PET-OMat-S (machine-learned potential) run on ordered Ta2.5Nb1.5Au (space group Amm2, orthorhombic) finished: unit cell volume (20 atoms) = 361.9 Å³
r2SCAN run on Pt2SO (space group Fmmm, orthorhombic) finished: unit cell volume = 500.2 Å³, number of formula units Z = 8, volume per atom = 15.63 Å³
SevenNet-l3i5 (machine-learned potential) run on rock-salt RbCl (space group Fm-3m) finished: cell volume (Z = 4) = 299.1 Å³
MACE-MPA-0 (machine-learned potential) run on Y3CuO6 (space group P-1) finished: unit cell volume (10 atoms) = 133.6 Å³